DFT results

r2SCAN+rVV10 run on β-bismuth trioxide finished: density ρ = 9.25 g/cm^3, E_hull (compound itself excluded from the hull) = 13 meV/atom, cohesive energy = 4.06 eV per atom [measured: density 9.14 g/cm³ (β, tetragonal); Bi2O3 (P21/c): cohesive energy 1735.6 kJ/mol (298 K, standard enthalpy of atomisation)]
DFT (r2SCAN) run on tetragonal Al3FeIr2 (P4/mmm, tetragonal) finished: Fe magnetic moment = 0.13 μ_B
DFT (r2SCAN) run on orthorhombic AlMo2Ru (Ama2, orthorhombic) finished: density ρ = 9.038 g/cm^3, mean nearest-neighbor separation = 2.505 Å, lattice parameter along the a axis = 4.875 Å, b-axis length = 6.931 Å, c lattice constant = 6.959 Å, average distance from the Ru site to its 14 nearest neighbors = 2.847 Å
DFT (r2SCAN) run on orthorhombic BNbV2 (Cmcm, orthorhombic) finished: volume-normalised absorption cross-section of a small spherical particle in water over 400–700 nm = 10 μm²/μm³, volume-normalised absorption cross-section of a small spherical particle in water over 700–1350 nm = 4.3 μm²/μm³
HSE06, as a correction to r2SCAN+rVV10 run on orthorhombic ordered Mg0.5Hg0.5Se (Pmn2_1, orthorhombic), (010) surface finished: surface ionization energy (HSE06) = 6.24 eV, surface hybrid-functional (HSE06) electron affinity at the most stable facet = 4.92 eV
r2SCAN with spin–orbit coupling run on orthorhombic BaS5Sn2 (Pccn, orthorhombic), n-type conduction finished: S at carrier concentration 1e+18 cm⁻³ and T = 600 K = -558 μV K⁻¹, S at carrier concentration 1e+19 cm⁻³ and T = 600 K = -364 μV K⁻¹, S at carrier concentration 1e+20 cm⁻³ and T = 600 K = -201 μV K⁻¹, S at carrier concentration 1e+21 cm⁻³ and T = 600 K = -102 μV K⁻¹
DFT (r2SCAN) run on rhombohedral CFK3O3 (R-3c, rhombohedral) finished: mn* parallel to the (001) plane = 0.62 m_0, electron m* (∥ c) = 0.54 m_0
r2SCAN+rVV10 run on orthorhombic BiIn2Sn (Pmmn, orthorhombic) finished: real part of the dielectric function at 633 nm = -30, imaginary part of the dielectric function at 633 nm = 29
DFT (r2SCAN) run on monoclinic CaCuGe2O6 (P2_1/c, monoclinic), at 300 K finished: median mean free path Λ of thermal energy carriers = 23 nm, median phonon group velocity (heat-carrying modes) = 2.9 km/s, median lifetime of heat-carrying phonons = 6.6 ps
r2SCAN+rVV10 with HSE06 band edges run on monoclinic AgCaSbTe3 (P2_1/m, monoclinic), substitutional Sr on the Ag site, in the growth that favours it most finished: defect formation energy at mid-gap = 1.98 eV
DFT (r2SCAN) run on orthorhombic N6WZr3 (Cmc2_1, orthorhombic) (remark: signs depend on the cell's orientation) finished: d15 = 2.0 pC/N, d24 = 4.6 pC/N, d31 = 0.3 pC/N, d32 = -2.4 pC/N, d33 = 2.1 pC/N
DFT (r2SCAN) run on Ti2SnO6 (P-31m), (21-31) surface finished: E_surf = 1.13 J m-2
r2SCAN+rVV10 run on TmMg(110)/ZnTe(110) interface (remark: this method failed a lab check: work of separation) finished: work per unit area to separate the interface into two free surfaces = 1.57 J m-2
DFT (r2SCAN) run on TiMoSn (I4/mmm) finished: Vzz(Ti) = 0.89 ×10²¹ V/m², asymmetry parameter η of the Ti EFG tensor = 0.00, absolute value of eQV_zz/h at the titanium nucleus = 5.32 MHz, maximum titanium nuclear quadrupole resonance (NQR) frequency = 1.14 MHz, Vzz(Mo) = 5.10 ×10²¹ V/m², asymmetry parameter η of the Mo EFG tensor = 0.00
DFT (r2SCAN) run on MgAu2ZnGa (P3m1) finished: DOS at the Fermi level = 0.22 per eV per atom
DFT (r2SCAN) run on orthorhombic MnV2 (Cmcm, orthorhombic) finished: ħω_p (intraband, unscreened) = 4.86 eV, minimum unscreened plasma energy over polarizations = 3.71 eV, lowest-energy plasmon = 10.46 eV, solar absorptance at zero transmittance = 39 %, visible light transmittance of a 10 nm film = 15 %, bandwidth of hyperbolic dispersion = 0.00 eV
DFT (r2SCAN) run on hexagonal CaPd5 (P6/mmm, hexagonal) finished: ΔSC = 0.053 meV, λL = 47 nm, ξ = 1200 nm, electronic specific heat coefficient γ including electron-phonon enhancement = 18 mJ/(K² mol of formula units), total DOS at the Fermi level (both spins) = 0.87 per eV per atom, plasma energy ħω_p = 5.0 eV
r2SCAN+rVV10 shifted to the HSE06 gap run on monoclinic arsenic dioxide (AsO2) (P2_1/m, monoclinic) finished: n(0) = 1.93, electronic contribution to the dielectric constant = 3.71, 589 nm refractive index = 1.97, double refraction at long wavelengths = 0.251, optical birefringence at 589 nm = 0.287, Abbe number Vd = 29
r2SCAN with HSE06's shift run on glassy Te50Si20S20P10 (remark: a learned potential made the glass) finished: n (λ = 1550 nm) = 3.176
an optimally tuned hybrid (PBE-based, with a spin-orbit correction) run on orthorhombic barium magnesium fluoride (BaMgF4) (Cmc2_1, orthorhombic) finished: calculated energy difference ΔEg between the smallest direct and fundamental band gaps using the optimally tuned (OT) hybrid = 0.00 eV
DFT-PBEsol run on orthorhombic thallium manganese chloride (TlMnCl3) (Pnma, orthorhombic), (001) surface, 7.2 Å film finished: VBM depth below vacuum = 5.26 eV
DFT (r2SCAN) run on hexagonal AuBi2Mg6 (P-62m, hexagonal) finished: reflectivity at 450 nm = 59 %, reflectivity at 550 nm = 60 %, reflectivity at 633 nm = 59 %, reflectivity at 650 nm = 59 %
DFT (r2SCAN) run on orthorhombic BeF3Rb (P2_12_12_1, orthorhombic) finished: electron DOS mass mde = 0.58 m_0, CB effective density of states at room temperature = 1.1e+19 cm^-3, energy separation to the next conduction band = 0.88 eV, effective mass of holes = 15 m_0, hole DOS effective mass = 19 m_0, effective valence band density of states (300 K) = 2e+21 cm^-3
MACE-MPA-0 (machine-learned potential) run on trigonal Al6CoCu2Ir (P3m1, trigonal) finished: atomic volume = 14.8 Å3/atom